crystal & symmetry & functional & result \\
\hline
Sc2O2IBr & C2/m & r2SCAN+rVV10 & unit cell volume 501.1 Å³; number of formula units Z 4 \\
KAlSe2 (potassium aluminum selenide) & I4/mcm & optB88-vdW & unit cell volume 418.7 Å³; number of atoms in the cell 16 \\
Al2 As1 Cs2 Rb1 Se3 & Pmn2_1 & r2SCAN+rVV10 & cell volume V 608.8 Å³; number of atoms in the cell 18 \\
Pb2SnZnTe4 (lead tin zinc telluride) & P4/mmm & rSCAN & volume of the conventional unit cell (8 atoms) 254.9 Å³ \\
intermetallic La2TmRu2 & I4/mmm & r2SCAN & volume of the conventional unit cell 220.0 Å³; number of formula units Z 2 \\
intermetallic TiNbMnFe & F-43m & r2SCAN & volume of the conventional unit cell 215.5 Å³; number of formula units Z 4 \\
Mg1 Pb4 S2 Se3 & R-3m & r2SCAN & volume of the unit cell (hexagonal axes) 796.0 Å³; number of atoms in the cell 30; volume per atom 26.53 Å³ \\
Cd3Ga2O6 & R3m & PBEsol & cell volume V (hexagonal axes, Z = 3) 433.7 Å³ \\
Ge1 O8 Si3 & P2/m & r2SCAN & unit-cell volume 98.05 Å³; number of atoms in the cell 12 \\
NaTe & Pbam & SG4 & volume of the conventional unit cell (8 atoms) 219.2 Å³; volume per atom 27.41 Å³ \\
H1 Li1 Se1 & Ama2 & PET-OMAD-S (machine-learned potential) & cell volume V (Z = 4) 209.3 Å³ \\
Ge1 Hf1 N8 Sn4 & Pm & PBE & unit-cell volume 229.5 Å³; number of atoms in the cell 14 \\